First-principles data

r²SCAN gives Ca₂Ni₅Cu₅ (#47) a density of states at the Fermi level of 0.47 per eV per atom. r²SCAN gives LaCu₃Ru₄O₁₂ (#204) a density of states at the Fermi level of 0.36 per eV per atom. r²SCAN predicts that MnSnSb (#69) has a density of states at the Fermi level of 0.49 per eV per atom. r²SCAN predicts that Au₁₃Al₂ (#2) has a density of states at the Fermi level of 0.29 per eV per atom. r²SCAN gives Ca₂CoRh₂Ir₂B₄ (#69) a density of states at the Fermi level of 0.34 per eV per atom. r²SCAN gives V3Rh (Cmcm) a density of states at the Fermi level of 0.61 per eV per atom. r²SCAN gives WNi₂Zn (#123) a density of states at the Fermi level of 0.62 per eV per atom. r²SCAN predicts that Ca₂PtGa₁₂ (#123) has a density of states at the Fermi level of 0.26 per eV per atom. r²SCAN gives ScRuIn₅ (#123) a density of states at the Fermi level of 0.42 per eV per atom. r2SCAN+rVV10 predicts that La6Si2BiTe3 (C2/m) has a density of states at the Fermi level of 0.24 per eV per atom. r²SCAN predicts that V₃Ni (#223) has a density of states at the Fermi level of 0.96 per eV per atom. r²SCAN predicts that MgZn6Ga (Pmm2) has a density of states at the Fermi level of 0.24 per eV per atom.